Crystal, Space group, System, experiment, Method, Remark, Result
BiOF, R-3m, -, "BiOF (zavaritskite, P4/nmm): refractive index = 2.213 (at 589 nm)", r2SCAN shifted to the HSE06 gap with spin–orbit coupling, -, n_∞ 2.15; ion-clamped dielectric constant 4.64; refractive index at 589 nm 2.23; Δn (long-wavelength limit) 0.058; Δn at 589 nm 0.072; Abbe no. 21
Y3NS2, P-3m1, -, -, r²SCAN, -, spectral reflectance R(λ) at 450 nm 5 %; spectral reflectance R(λ) at 550 nm 48 %; spectral reflectance R(λ) at 633 nm 72 %; spectral reflectance R(λ) at 650 nm 75 %
Mg2NiN2, "C2/m, no. 12", +3% biaxial strain in the (001) plane, -, HSE, doubtful, calculated minimum direct band gap 1.176 eV
Si0.5Ge0.5/Si(001) heterojunction with Sn on an interfacial Ge or Si site, -, 1.69×10¹⁴ per cm², -, HSE, the alloy is an ordered stand-in, solute segregation energy ΔE_seg referenced to a bulk-like site in Si -0.04 eV; segregation energy E_seg from the Si0.5Ge0.5 interior -0.01 eV; relative solute energy in bulk Si0.5Ge0.5 (solute in bulk Si taken as zero) -0.03 eV; shift in band alignment of Si0.5Ge0.5 with respect to silicon 0.00 eV
YFePd6, "P4/mmm, no. 123", -, -, r²SCAN, -, DOS at E_F 0.55 per eV per atom
CsCu2AuS2, "C2/m, no. 12", -, -, r2SCAN+rVV10, -, energy above the convex hull 29 meV/atom; cohesive energy 3.74 eV/atom; D_calc 5.41 g/cc; energy of formation including the spin-orbit interaction -0.572 eV/atom
AgCuAl2Te4, "I-4, no. 82", -, -, r2SCAN+rVV10, -, effective hole mass parallel to the ab plane 0.69 mₑ; effective mass of holes in the c direction 0.54 mₑ
EuZn2GaSi, "I4mm, no. 107", -, -, r²SCAN, -, isotropic aggregate V_S 2.834 km/s; θ_D from the mean sound velocity 351.9 K
Mo2O3, "R-3c, no. 167", -, -, r2SCANh, -, calculated min. direct gap 0.19 eV; D_calc 7.45 g/cc
MnPd6Cu5, Cmmm, -, -, r²SCAN, -, elastic tensor component C11 276 GPa; elastic tensor component C12 70.9 GPa; elastic tensor component C13 155 GPa; elastic tensor component C22 275 GPa; elastic tensor component C23 156 GPa; elastic tensor component C33 190 GPa
CuV2O6, "P-1, no. 2", +0.5% uniaxial strain along [001], -, r²SCAN, -, volume 12 Å³ per atom
monoclinic NaSbS2, C2/c, interstitial S, -, HSE, further charges may be stable, trap level E_t − E_v (0/2-) 1.13 eV; trap depth E_c − E_t (0/2-) 0.45 eV
MgTa3N4, "P6_3/mmc, no. 194", -, -, r²SCAN, -, bulk elastic modulus 293 GPa
ordered Sc0.8Al0.2N, "I4/m, no. 87", -, -, PET-OMat-S (machine-learned potential), -, bulk elastic modulus 201 GPa
scheelite SrWO4, I41/a, Li on Sr's site, -, r2SCAN with HSE06 band edges, -, "zero-phonon line (ZPL) for electron capture at q = 0 4.92 eV; reorganisation energy λ for electron capture by a centre of charge 0 0.95 eV; average phonon energy ⟨ħω⟩ for electron trapping at a defect of charge 0 70 meV; S (Huang–Rhys, lower bound) for e⁻ capture at q = 0 13.5; classical electron capture barrier for charge state 0 4.17 eV; emission peak energy for radiative electron capture in charge state 0 3.98 eV"
Zr3S4Se2, P3m1, -, -, r2SCAN+rVV10, -, formation energy per atom -1.8 eV/atom